At the r²SCAN+rVV10 level, C$_4$H$_{16}$N$_{10}$O$_6$Se [P$\bar{1}$, triclinic] shows a ΔE$_{hull}$ of 175 meV atom⁻¹, a crystal binding energy relative to isolated atoms of 4.12 eV/atom and a ρ of 1.92 g/cc. At the r2SCAN level, Rh3 Zn5 [Cmmm, orthorhombic] shows a 4d-projected local density of states at the Fermi level per eV per rhodium atom of 0.38 and a 3d-projected local density of states at the Fermi level per eV per zinc atom of 0.007. According to r²SCAN+rVV10, As1 S1 Se1 [C2/m, monoclinic] has a ⟨q$_{Bader}$⟩(As) of 0.69 e, a ⟨q$_{Bader}$⟩(Se) of -0.41 e and a ⟨q$_{Bader}$⟩(S) of -0.28 e. At the r²SCAN+rVV10 level, Ho1 Li1 Se2 [R$\bar{3}$m, rhombohedral] shows a ρ of 6.10 g/cc and a decomposition energy (negative if stable) of -64 meV atom⁻¹. At the r2SCAN level, Mo5 V4 Zr1 [P4/mmm, tetragonal] shows a real part of the dielectric constant at a wavelength of 633 nm of -4.4 and a dielectric loss factor ε″ at 633 nm wavelength of 28. At the HSE06 level, a tungsten–selenium divacancy in 2H-tungsten diselenide (remark: the host may rearrange around v_Se–v_W(-2)) shows an association energy for V$_\text{Se}$[0] + V$_\text{W}$[-2] -> (V$_\text{Se}$–V$_\text{W}$)[-2] (positive = bound) of 1.86 eV. Measurements on TaC (Fm-3m) find a C11 of 550 GPa (B1, single crystal, neutron data), a C12 of 150 GPa (B1, single crystal, neutron data) and a C44 of 153 GPa (B1, single crystal, ultrasonics). According to r2SCAN, rocksalt tantalum carbide has an elastic constant C$_{11}$ of 753 GPa, an elastic constant C$_{12}$ of 135 GPa and an elastic constant C$_{44}$ of 191 GPa. At the r2SCAN level, NaNiPS4 [I4/mcm] shows an electron band mass of 0.92 mₑ. According to r²SCAN+rVV10, Ba1 Bi1 Sr1 [F$\bar{4}$3m, cubic] has an unscreened free-electron (Drude) plasma energy of 2.92 eV, a lowest bulk plasmon energy of 0.93 eV, a threshold photon energy ħω_ib for interband absorption of 1.04 eV, an extent of the optically clear region above the plasmon energy of 0.11 eV, a solar absorptance of an opaque sample of 70 % and a fraction of daylight transmitted by a 10-nm-thick film of 63 %. At the r²SCAN+D3(BJ)-ATM level, As1 Be2 Na2 P1 [Imma, orthorhombic] shows a hole conductivity effective mass (directional harmonic mean) of 0.348 mₑ, a maximum phonon frequency at Γ (simulation cell) of 583.7 cm^-1 and a ΔE$_{mix}$ vs. P4/nmm NaBeP and P4/nmm NaBeAs of 1.106 meV atom⁻¹. At the PBEsol level, Bi1 Pb1 V46 [P4/mmm, tetragonal] shows a shear modulus of 39 GPa and an E of 110 GPa. At the r2SCAN level, BiAlO4 [Cmmm] shows an electron m* (∥ a) of 0.14 mₑ, an electron effective mass along [010] of 0.21 mₑ and an electron effective mass along c of 0.22 mₑ. At the r²SCAN+rVV10 with HSE06 band edges level, Mg substituting for La in As1 La1 Se1 Sr1 [R3m, rhombohedral] (in the growth that favours it most) shows a formation energy with the Fermi level at midgap of 1.10 eV. At the r²SCAN+U level, Mg30 Mn1 O32 V1 [P4/mmm, tetragonal] shows a bulk modulus K of 167 GPa. At the r²SCAN+rVV10 level, S3 Se1 Ti2 [Pm, monoclinic] shows a bulk-to-shear modulus ratio of 1.45, a P-wave velocity V$_P$ of 4.52 km/s, a S-wave velocity V$_S$ of 2.71 km/s, a mean sound speed of 3.00 km/s, a θ$_D$ of 328 K and a minimum lattice thermal conductivity κ$_{min}$ of 0.75 W/m-K. At the r2SCAN level, Ba1 In3 Pd1 [I4mm, tetragonal] shows an average volume per atom of 27.2 Å^3/atom. According to r2SCAN, Al1 O24 P6 Ta3 [R3, rhombohedral] has a max. phonon frequency of 1335 cm^-1, a highest Γ-point LO phonon wavenumber of 1335 cm^-1, a ⟨ω$_{ph}$⟩ of 515 cm^-1, a first-moment Debye temperature of 989 K, a widest gap in the phonon density of states of 269 cm^-1 and a ZPVE of 95.9 meV atom⁻¹. At the r²SCAN with HSE06 band edges level, a native O interstitial in gallium niobate [C2/m, monoclinic] (in the growth that favours it most) shows an E$_{form}$ at the VBM (q = +2) of -0.26 eV, an E$_{form}$ at the VBM (q = +1) of 0.65 eV, an E$_{form}$ at the VBM (q = 0) of 2.47 eV, an E$_{form}$ at the VBM (q = -1) of 5.48 eV and an E$_{form}$ at the VBM (q = -2) of 8.22 eV. At the r²SCAN with HSE06 band edges level, a native N interstitial in tin(II) oxide carbodiimide [Pccn, orthorhombic] shows a (-1/-3) defect level above the top of the valence band of 0.94 eV and a (-1/-3) defect level below the bottom of the conduction band of 1.06 eV. As measured, CdTe (F-43m) has a formation enthalpy of -92.5 kJ/mol (single crystal, 298 K). According to r²SCAN+rVV10, rock-salt CdTe [Fm-3m] has an E$_f$ of -0.40 eV/atom. At the r2SCAN level, Ge1 Mn1 Nb1 [P$\bar{6}$2m, hexagonal] shows a fractional change in magnetic moment per fractional change in volume of 1.04 and a bulk modulus under hydrostatic loading of 152 GPa. According to r2SCAN, rubidium molybdate(0 0 1) surface [C2/m, monoclinic] has a surface ionization potential of 6.63 eV. At the r²SCAN+rVV10 level, amorphous germanium-arsenic-tellurium (30 at.% Ge, 39 at.% As and 31 at.% Te) (remark: a learned potential made the glass; this method failed its lab check; its conductivities tend to be low) shows a k$_{AF}$ (T = 300 K) of 0.156 W/m-K and a thermal diffusivity α at room temperature of 0.114 mm²/s. At the HSE06 level, Ge2 Se5 Sn4 Te1 [P3m1, trigonal] (-0.5% biaxial strain in the (11-20) plane) shows a theoretical E$_{gap}$ of 0.46 eV. At the r2SCAN level, MnPdRhS4 [Imma] shows a ⟨q$_{Bader}$⟩(Mn) of 1.30 e, a ⟨q$_{Bader}$⟩(Pd) of 0.33 e, a ⟨q$_{Bader}$⟩(Rh) of 0.60 e and a ⟨q$_{Bader}$⟩(S) of -0.56 e. At the r²SCAN+rVV10 level, Mn1 Mo1 Sb2 [P3m1, trigonal] shows a highest magnetic moment on any atom of 4.02 Bohr magnetons and a spin polarization ratio at the Fermi energy (absolute value) of 1 %. According to r2SCAN, F4 La2 Li1 O8 Ta2 Y1 [C2/c, monoclinic] has a total magnetic moment per atom of 0.00 μB/atom. At the r2SCAN level, Ru2 Zr1 [P6$_3$/mmc, hexagonal] shows a CIELAB lightness of 85, an a* of 1, a CIE 1976 b* coordinate of 3 and a C* (CIELAB color) of 3. According to r2SCAN, ν-dysprosium borate [P$\bar{1}$, triclinic] has a hole Fröhlich coupling constant of 5.54 and an average ħω_LO of 61 meV. At the r2SCAN level, Ba2 Ga1 Mg16 [R3m, rhombohedral] shows an average QTAIM atomic volume of Ba of 32.0 Å³, an average QTAIM atomic volume of Mg of 22.7 Å³ and an average QTAIM atomic volume of Ga of 41.5 Å³. According to r2SCAN, Ag1 F6 Se1 [Fm$\bar{3}$m, cubic] has a fraction of daylight transmitted by a 10-nm-thick film of 97 % and an average interband contribution to Im(ε) in the 800–2500 nm range of 1.5. At the optB88-vdW+SOC level, Al1 B2 Cr1 Mn1 [C2/m, monoclinic] (remark: doubtful: it includes the strain energy of another functional's geometry) shows a ΔE$_{mix}$ vs. Cmmm Mn$_2$AlB$_2$ and Cmmm Cr$_2$AlB$_2$ of -12.77 meV atom⁻¹.